## Ba$_3$BiO$_5$ in Pmn2$_1$
r2SCAN+rVV10 results
magnetic moment per formula unit: 0.00 μB